DFT results

Crystal & Symmetry & Theory & Unit-cell volume [Å³] & Number of atoms in the cell \\
\hline
rubidium iron oxide (RbFeO₂) & P2₁2₁2₁, no. 19 & r²SCAN+U & 269.9 & 16 \\